DFT results

formula; symmetry; theory; cell volume V (4 atoms) [Å³]
AuS2Sb; P3m1; PET-MAD-S 1.6 (machine-learned potential); 104.8